Calculated properties

crystal; symmetry; theory; result
Ba3Ge2N2; P2_1/m; r2SCAN+rVV10; "⟨q_Bader⟩(Ba) 1.31 e; ⟨q_Bader⟩(Ge) -0.27 e; ⟨q_Bader⟩(N) -1.69 e"
MoRu3Al2; P4/mmm; r²SCAN; average volume per atom 14 Å^3/atom
MgAu4; Imma; r²SCAN; "colour parameter L* 85; a* 8; colour coordinate b* 6; C*_ab 10"
K2LaCl5; Pnma; r2SCAN+rVV10 and r2SCAN; "band center of the strongest IR absorption 205 cm⁻¹; intensity of the strongest IR band 201 km/mol; total intensity of the IR-active modes 1219 km/mol; ω_LO,max 260 cm⁻¹"
Sr2Rh12Sn7; P-6; r²SCAN; formation energy per atom -0.5 eV atom⁻¹
VSn; I4/mmm; HSE06; "mean density of states in a window of roughly ±0.2 eV centred on E_F 0.422 states/eV per atom; mean Fermi velocity ⟨v_F⟩ 5.159 10⁵ m/s"
Cs3Cu2O4; Cmcm; r²SCAN; effective mass of electrons 4.20 m₀
Ta4SeS11; Pm; r2SCAN+D3(BJ); "lattice parameter along the a axis 9.469 Å; unit-cell parameter b 3.394 Å; c 9.821 Å; mass density 6.355 g/cm³; mean nearest-neighbour distance 2.469 Å; β (conventional cell) 107.0 °"